DFT results

## La2Al3I12Cl3 (R3)
DFT-r2SCAN results
total spin moment per formula unit: 0.00 μB

## C2 Ta1 V2 (P2₁/m)
DFT-r2SCAN results
total spin moment per formula unit: 0.00 μB